Simulation summary

crystal; symmetry; functional; result
Pt5RhNb6; No. 71; r2SCAN; "ε_2 at 0.5 eV excluding the intraband (Drude) term 24; ε_2 at 0.75 eV excluding the intraband (Drude) term 21; ε_2 at 1 eV excluding the intraband (Drude) term 25; ε_2 at 1.25 eV excluding the intraband (Drude) term 32; ε_2 at 1.5 eV excluding the intraband (Drude) term 40; ε_2 at 2 eV excluding the intraband (Drude) term 34"
Al3NiSr3Ge2; No. 189; HISS; "second-order elastic constant C33 122.5 GPa; second-order elastic constant C44 58.28 GPa; VRH Poisson's ratio 0.220"
antiperovskite InNi3N; -; r2SCAN; "theoretical density 8.96 g/cm³; energy above the convex hull of competing phases -37 meV atom⁻¹; E_coh 4.37 eV/atom; DOS at E_F 0.30 per eV per atom"
Cu2Mo; No. 123; PBEsol; calculated E_g 0.0 eV
InY2N; No. 63; r2SCAN; "unscreened intraband plasma energy 3.42 eV; minimum Drude plasma frequency over polarization directions 2.40 eV; lowest plasmon excitation energy 12.66 eV; opaque-surface solar absorptance α_sol 52 %; daylight transmittance of a 10 nm film 30 %; width of the hyperbolic frequency range 0.00 eV"
Nb2TaLu3O12; No. 15; r2SCAN; formation energy -3.5 eV/atom
Cu3ErBa2O6; No. 123; r2SCAN; "percent expansion of the a axis for 1% volume expansion 0.17; percentage change in lattice constant c for a volume change of 1% 0.66"
HgLa3O2; No. 12; r2SCAN; formation energy -2.2 eV/atom